DFT results

crystal  symmetry  functional  result
SnTe2 (tin ditelluride)  P-3m1, trigonal  PBE+D3(BJ)  conventional cell volume (Z = 1) 90.38 Å³
Pd6IrPt  P4/mmm, tetragonal  r2SCAN meta-GGA  unit-cell volume 118.9 Å³; number of atoms in the cell 8
GaBNP  P3m1, trigonal  r²SCAN-L  unit cell volume 97.39 Å³; number of atoms in the cell 8
Na2InSbIBr5  P1, triclinic  MACE-MPA-0 (machine-learned potential)  unit cell volume 365.3 Å³; number of atoms in the cell 10